First-principles data

WSr<sub>2</sub>Na<sub>3</sub>O<sub>6</sub> (space group C2/m) | r2SCAN+U | spacing between the uppermost valence band and the next one of like spin: 2.20 eV
Hf6MnAs2 (space group P-62m) | PBEsol+SOC | net magnetization: 0.12 μ_B/atom
Ca2Co2Ni15 (space group R-3m) | r2SCAN+SOC | magnetization due to electron spin: 0.65 T
Cu<sub>2</sub>Pt<sub>5</sub>Ni<sub>2</sub> (space group C2/m) | r2SCAN | formation energy: -0.09 eV/atom
pseudowollastonite-type SrGeO3 (space group C2/c), electrons | HSE06+SOC | maximum S²σ/τ at 300 K: 2.8 ×10¹⁰ W/(m K² s) | maximum S²σ/τ at 600 K: 7.6 ×10¹⁰ W/(m K² s) | maximum S²σ/τ at 900 K: 14 ×10¹⁰ W/(m K² s)
ZnSnAs<sub>2</sub>(100) deposited on GaSb(100), lattice match 2 | r2SCAN+rVV10 with HSE06 band edges (remark: not checked against measurements) | valence band step from the substrate to the film: -0.33 eV | conduction band step from the substrate to the film: -0.30 eV
Zr<sub>3</sub>C<sub>2</sub>Sb (space group P6<sub>3</sub>/mmc) | r2SCAN | density of states at the Fermi energy: 0.36 per eV per atom
Cu<sub>2</sub>Mg<sub>2</sub>Eu<sub>3</sub>P<sub>4</sub> (space group P-3m1), same cell size and shape as Ba<sub>3</sub>Mg<sub>2</sub>Cu<sub>2</sub>P<sub>4</sub> | PBEsol | net magnetization: 1.91 μ_B/atom